{"compound": "Ni3MnO6", "space_group": "R3", "system": "start: r²SCAN", "method": "spin-polarised G₀W₀@r²SCAN", "energy of the lowest unoccupied d state above the CBM (G0W0 from r2SCAN) [eV]": 0.00}
{"compound": "triclinic perovskite bismuth nickelate", "system": "start: r²SCAN", "method": "spin-polarised G₀W₀@r²SCAN", "energy of the lowest unoccupied d state above the CBM (G0W0 from r2SCAN) [eV]": 1.81}